Simulation summary

r2SCAN predicts that KNbO3 (space group Pm-3m) has a band-gap shift per unit pressure of 12.3 meV/GPa, a calculated dE_g/d ln V of -2.40 eV, a calculated slope of the minimum direct gap vs. ln(V/V_0) of -2.19 eV and a bulk modulus of elasticity of 195 GPa. When KNbO3 (orthorhombic, Amm2) is measured, the bulk modulus is 143 GPa (300 K, isothermal, Murnaghan fit up to 12 GPa, X-ray diffraction under pressure).
r2SCAN+rVV10 gives MgZnBeS3 (space group Cm) a magnetization M of 0.0 μ_B/atom.